Calculated properties

According to MS-PBEl, Au4CuGa [Cmmm] has a unit cell volume (12 atoms) of 189.2 Å³.

At the r²SCAN level, Tl4SbAsBi2 [I-4] shows a unit cell volume (16 atoms) of 599.1 Å³.

According to r²SCAN, K2NaPuO5 [Immm] has a unit cell volume (18 atoms) of 310.7 Å³.

According to r2SCAN+U, ZnNi2IrO6 [R3] has a unit cell volume (hexagonal axes) of 306.9 Å³ and a number of atoms in the cell of 30.

At the PET-OMAD-S (machine-learned potential) level, Li3In2CoO6 [C2/m] shows a unit cell volume of 239.2 Å³ and a number of formula units Z of 2.

According to PBEsol, Sr2STe [R-3m] has a unit cell volume (hexagonal axes, 12 atoms) of 373.8 Å³ and a volume per atom of 31.15 Å³.

According to HSE06+D3, Ca6SO2Cl6 [P-31m] has a unit cell volume (Z = 1) of 346.7 Å³ and a volume per atom of 23.11 Å³.

According to r²SCAN, UPb3 [P4/mmm] has a unit cell volume (4 atoms) of 115.1 Å³.

At the PET-OMat-S+D3(BJ) (machine-learned potential) level, BaCaTi2O6 [P4/mmm] shows a unit cell volume of 121.8 Å³ and a number of formula units Z of 1.

At the HSEsol level, KMgP [P4/nmm] shows a unit cell volume of 146.2 Å³ and a number of formula units Z of 2.

According to r2SCAN+rVV10, TaO2 [P-421m] has a unit cell volume (12 atoms) of 139.7 Å³.

According to PET-OMat-S (machine-learned potential), Pb2HgTe3 [Immm] has a unit cell volume (12 atoms) of 399.3 Å³.